{"compound": "C15 Fe2La", "space_group": "Fd-3m, cubic", "method": "r²SCAN", "unit cell volume (24 atoms) [Å³]": 431.0}
{"compound": "orthorhombic Pt2Ni2Ru2TiTa", "space_group": "Cmmm, orthorhombic", "method": "MACE-MPA-0 (machine-learned potential)", "unit cell volume (Z = 2) [Å³]": 226.2}
{"compound": "Ga3As2Sb", "space_group": "I-4m2", "method": "PET-MAD-S 1.6 (machine-learned potential)", "unit cell volume (12 atoms) [Å³]": 297.2, "volume per atom [Å³]": 24.77}
{"compound": "triclinic Al2NiO4", "space_group": "P1, triclinic", "method": "r2SCAN+U", "unit cell volume [Å³]": 261.5, "number of atoms in the cell": 28, "volume per atom [Å³]": 9.340}
{"compound": "orthorhombic MnYO3", "method": "r2SCAN+U", "unit cell volume (20 atoms) [Å³]": 227.6}
{"compound": "CuO", "space_group": "Fm-3m", "method": "GGA-PBE", "unit cell volume (Z = 4) [Å³]": 76.58}
{"compound": "rhombohedral CrV2TiN4", "space_group": "R3m, rhombohedral", "method": "PET-OMat-S (machine-learned potential)", "unit cell volume (hexagonal axes) [Å³]": 215.2, "number of atoms in the cell": 24}
{"compound": "orthorhombic Pd2YSi", "space_group": "Pnma, orthorhombic", "method": "GGA-PBEsol", "unit cell volume (Z = 4) [Å³]": 273.6}